Ge<sub>2</sub>Ir<sub>6</sub>Si (#174)
functional: MACE-MPA-0 (machine-learned potential)
wavenumber of the lowest-lying optical phonon at the Brillouin zone centre (negative if imaginary): -53.30 cm^-1

barium orthosilicate (#70)
functional: DFT-LDA
theoretical minimum direct band gap: 4.246 eV